[DFT (r2SCAN)] RuZn3 (I4/mmm, No. 139): ρ = 9.14 g cm⁻³, signed distance to the hull of all other phases (positive above) = -31 meV per atom, E_coh = 2.85 eV/atom, total DOS at the Fermi energy = 0.20 per eV per atom
[r²SCAN+rVV10 shifted to the HSE06 gap] CeAg2HgCl8 (P2/m, No. 10): refractive index n (λ → ∞) = 2.13, electronic part of the relative permittivity (εel) = 4.54, refractive index at 589 nm = 2.61, Δn(λ → ∞) = 0.152, birefringence at 589 nm = 0.532, photon energy at which the direct absorption coefficient reaches 1 μm⁻¹ = 2.11 eV